According to r²SCAN, CaCuLaRh (#38) has an abs. cross section per particle volume (small sphere in water, 400–700 nm) of 17 μm²/μm³ and an abs. cross section per particle volume (small sphere in water, 700–1350 nm) of 6.1 μm²/μm³.
According to r²SCAN, P4Pd2Sr3Zn2 (#164) has an abs. cross section per particle volume (small sphere in water, 400–700 nm) of 13 μm²/μm³ and an abs. cross section per particle volume (small sphere in water, 700–1350 nm) of 10 μm²/μm³.